LiAsTeSe (Cm); r²SCAN; net magnetic moment: 0.00 μB/atom
WGeC2 (R3m); r²SCAN; volume: 12.5 Å³/atom
10^20.5 cm⁻³ Ga-doped germanium grown at a temperature of 800 °C; VASP (PBEsol with hybrid band edges); log10 of the holes per cm³: 20.50
WRu$_{3}$ (Pm$\bar{3}$m); GGA-PBE; calculated band gap: 0.00 eV